First-principles data

| formula | symmetry | functional | elastic constant C44 [GPa] | elastic constant C55 [GPa] | elastic constant C66 [GPa] |
|---|---|---|---|---|---|
| InSbS4 | Imma | r2SCAN | 32.7 | 32.5 | 16.0 |